Simulation summary

crystal  symmetry  theory  mean atomic volume [Å³ per atom]
FeCu3S8  R-3, no. 148  r²SCAN  15.3